Computed values

At the rev-vdW-DF2 level, HfNi6Zn [P-6m2] shows a net moment per formula unit of 0.41 μB.

At the r²SCAN+D4 level, Hg4SeS3 [Pm] shows a net moment per formula unit of 0.00 μB.

At the r2SCAN meta-GGA level, intermetallic LiNi$_{6}$Ga$_{6}$ [P6/mmm, hexagonal] shows a net moment per formula unit of 0.00 μB.

According to DFT (PBE), the vanadium cobalt germanide V$_{4}$Co$_{7}$Ge$_{6}$ [Im$\bar{3}$m, cubic] (remark: another spin order may be lower) has a net moment per formula unit of 4.91 μB.

At the r2SCAN meta-GGA level, Gd$_{2}$Si$_{3}$O$_{9}$ [P6$_{3}$/mcm, hexagonal] shows a net moment per formula unit of 0.00 μB.

According to r²SCAN+U, Cu5V2O10 [P21/c] has a net moment per formula unit of 0.00 μB.

According to r2SCAN meta-GGA, the hafnium germanide Hf$_{3}$Ge [P4$_{2}$/n, tetragonal] has a net moment per formula unit of 0.00 μB.

At the r2SCAN meta-GGA level, Ti$_{2}$SbN [Cmcm, orthorhombic] shows a net moment per formula unit of 0.00 μB.

At the r²SCAN+rVV10 level, intermetallic Cd$_{5}$Sn [P$\bar{6}$m2, hexagonal] shows a net moment per formula unit of 0.00 μB.

At the r2SCAN meta-GGA level, the magnesium tungsten carbide Mg$_{31}$WC$_{48}$ [Cm, monoclinic] shows a net moment per formula unit of 0.00 μB.

At the r2SCAN meta-GGA level, the magnesium palladium hydride MgPd$_{8}$H$_{6}$ [P$\bar{1}$, triclinic] shows a net moment per formula unit of 0.00 μB.

At the BEEF-vdW level, intermetallic NbFeAl [Cmcm, orthorhombic] shows a net moment per formula unit of 0.00 μB.

At the r²SCAN+rVV10 level, TiMnRh2 [Fm-3m] shows a net moment per formula unit of 4.9 μB.

According to MS2, half-Heusler MnIrSn (remark: in its own antiferromagnetic order) has a net moment per formula unit of 0.00 μB.

According to r2SCAN meta-GGA, Ca3SnO3Te [Pmn21] has a net moment per formula unit of 0.00 μB.

According to DFT (PBEsol), CoGaGe [P4/nmm] has a net moment per formula unit of 0.48 μB.

According to r2SCAN meta-GGA, Heusler Co$_{2}$FeGe has a net moment per formula unit of 6.0 μB.

According to r²SCAN+rVV10, the francium iron phosphide FrFeP [C2/m, monoclinic] has a net moment per formula unit of 0.00 μB.

According to r2SCAN meta-GGA, phenacite (Be$_{2}$SiO$_{4}$) has a net moment per formula unit of 0.00 μB.

According to r2SCAN meta-GGA, the strontium tin sulfide SrSn$_{2}$S$_{3}$ [I4/mmm, tetragonal] has a net moment per formula unit of 0.00 μB.

According to r2SCAN meta-GGA, the hafnium niobium nitride HfNbN [P4/nmm, tetragonal] has a net moment per formula unit of 0.00 μB.

At the r²SCAN+rVV10 level, Hg3ZnS4 [P-43m] shows a net moment per formula unit of 0.00 μB.

According to PBEsol+SOC, intermetallic DyAgCu$_{4}$ [F$\bar{4}$3m, cubic] (remark: other calculations of this phase find no net moment) has a net moment per formula unit of 4.75 μB.

At the DFT (PBEsol) level, Cu$_{2}$Co$_{2}$Cl$_{6}$IBr [P1, triclinic] (remark: another spin order may be lower) shows a net moment per formula unit of 7.97 μB.

According to r2SCAN meta-GGA, intermetallic Y$_{4}$Ni$_{3}$Ir [Pmm2, orthorhombic] has a net moment per formula unit of 0.00 μB.

According to PBE+U, the strontium vanadium iron oxide Sr$_{4}$VFe$_{8}$O$_{17}$ [C2, monoclinic] (remark: another spin order may be lower) has a net moment per formula unit of 17.01 μB.

According to DFT (PBEsol), intermetallic TiCu [Pmma, orthorhombic] (remark: doubtful: it relaxed to a cell whose proportions differ from the given one's by over 8%) has a net moment per formula unit of 0.25 μB.

At the r2SCAN meta-GGA level, Na$_{2}$SO$_{4}$ [Fddd, orthorhombic] shows a net moment per formula unit of 0.00 μB.

At the r²SCAN+U level, the strontium chromium oxide Sr$_{2}$CrO$_{3}$ [Imm2, orthorhombic] shows a net moment per formula unit of 0.00 μB.

At the r2SCAN meta-GGA level, Mn3O2(SO4)2 [P21/c] shows a net moment per formula unit of 0.00 μB.

At the r2SCAN meta-GGA level, Zr2CoCuZn [P21/m] shows a net moment per formula unit of 0.00 μB.

According to r2SCAN meta-GGA, Cs$_{7}$(CN)Br$_{6}$ [Cm, monoclinic] has a net moment per formula unit of 0.00 μB.